First-principles data

formula	space group	method	refractive index at long wavelengths	electronic permittivity	refractive index at 589 nm	birefringence at long wavelengths	birefringence at 589 nm	Abbe number
C18H28F6O6Zn	P-1	r2SCAN+rVV10 shifted to the HSE06 gap	1.58	2.49	1.60	0.173	0.207	32